We ran HSE06 hybrid DFT on the potassium cobalt oxide KCoO2 (P4/nmm) ((001) in-plane biaxial strain of +2%) (remark: not the ground state) and found that its a-axis length is 3.882 Å, its c lattice constant is 7.876 Å, its ρ is 3.639 g/cm³, its average distance from each atom to its closest neighbor is 2.065 Å, its minimum first-shell distance around O is 1.717 Å and its largest O–ligand distance in the first coordination shell is 2.068 Å. In the lab, unstrained KCoO2 (tetragonal, P4/nmm) shows a = 3.81, c = 7.91 Å (powder diffraction) and a density of 3.65 g/cm³ (powder, directly measured, not X-ray density).

We ran r2SCAN meta-GGA on NaAlO2 (Pna21) (remark: signs depend on the cell's orientation) and found that its d15 is -9.1 pC/N, its d24 is -5.2 pC/N, its d31 is 0.1 pC/N, its d32 is -7.7 pC/N and its d33 is 9.4 pC/N.

We ran rev-vdW-DF2 on Ti3Nb3Au2 (R32) and found that its density of electronic states g(E) within roughly 0.2 eV on either side of the Fermi level is 0.671 states/eV per atom.

When InAlS3 (Cmc21) is calculated with r²SCAN+rVV10, the density of states effective mass of holes is 4.9 m_e, the effective density of states in the valence band at 300 K is 2.7e+20 cm^-3 and the ΔE(VB1–VB2) is 0.06 eV.

When Sr2CaLaTe4 (P2/m) is calculated with r²SCAN+rVV10, the N(E_F) including spin-orbit coupling is 0.30 per eV per atom.

We ran DFT-LDA on the magnesium lead sulfide MgPbS2 (P63mc) and found that its volume per atom is 24.3 Å³ per atom.

We ran r2SCAN meta-GGA on the iron boride FeB3 (P21/m) and found that its volume per atom is 7.2 Å³ per atom.

When the rhodium hydride RhH3 (P-3m1) is calculated with r²SCAN+rVV10, the magnetization M is 0.00 μB/atom.

We ran r2SCAN meta-GGA on the Pd-Au compound PdAu7 (Fm-3m) and found that its ratio of absorption cross-section to particle volume for a small sphere suspended in water at wavelengths of 400 to 700 nm is 27 μm²/μm³ and its ratio of absorption cross-section to particle volume for a small sphere suspended in water at wavelengths of 700 to 1350 nm is 3.2 μm²/μm³.

When NbIrSn (F-43m) is calculated with r2SCAN meta-GGA, the mean onsite force constant of the niobium atoms is 222 N/m, the mean onsite force constant of the iridium atoms is 255 N/m and the mean onsite force constant of the tin atoms is 200 N/m.

When the lanthanum magnesium rhodium germanide LaMgRhGe2 (I-4m2) is calculated with r2SCAN meta-GGA (remark: metallic, and in good metals electrons carry most of the heat), the electronic part of the thermal conductivity at 300 K derived from the electrical resistivity via the W–F law is 27 W/(m K), the ratio of bulk modulus to shear modulus is 1.76, the longitudinal sound velocity is 5.03 km/s, the S-wave velocity V_S is 2.86 km/s, the mean sound speed is 3.18 km/s, the θ_Debye is 350 K and the κ_L,min is 0.82 W/(m K).

When the rubidium lithium yttrium chloride RbLiYCl5 (C2/c) is calculated with r²SCAN+rVV10, the calculated band-gap energy is 5.31 eV.